DFT results

1. orthorhombic CaCoGe₂ in Cmcm, orthorhombic: r2SCAN (remark: metallic, and in good metals electrons carry most of the heat) bulk over shear modulus 1.77, longitudinal sound speed 4.89 km/s, transverse sound speed 2.77 km/s, mean sound speed 3.08 km/s, Debye temperature 353 K, minimum lattice thermal conductivity 0.86 W/(m K)
2. triclinic La₂Si₂O₇ in P1, triclinic, substitutional Fe on the La site, at (0.06, 0.53, 0.48), Wyckoff 1a: r2SCAN with HSE06 band edges (remark: further charges may be stable) emission width at 300 K (electron capture at charge 0) 0.74 eV
3. LiAgV2O4F4 in P2/c: r2SCAN+SOC (remark: The holes are so heavy that they may hop rather than move in bands, which the calculation assumes) undoped conductivity over relaxation time (900 K) 3.7e-05 ×10¹⁸ per Ω m s
4. Zn4TeS3 in Pm: optB86b-vdW electron effective mass 0.17 m_e
5. Pd5Au6 in Cmmm: r2SCAN states at the Fermi level 0.55 per eV per atom
6. monoclinic Na₂MgHfTe₄ in P2/m, monoclinic: r2SCAN+rVV10 shifted to the HSE06 gap computed onset above band gap 0.03 eV, onset of direct absorption at 10 per μm 2.21 eV, direct absorption at 589 nm 3.3 per μm, efficiency of an ideal solar cell 0.5 μm thick by direct absorption 25.4 %
7. WHfSi3C5 in P3m1: GAM (remark: doubtful: it includes the strain energy of another functional's geometry) formation energy 0.5 eV/atom
8. tetragonal Nb₄Ru₅Zn in P4/mmm, tetragonal: r2SCAN elastic constant (C11) 266 GPa, elastic constant (C12) 223 GPa, elastic constant (C13) 203 GPa, elastic constant (C33) 286 GPa, elastic constant (C44) 76.7 GPa, elastic constant (C66) 99.5 GPa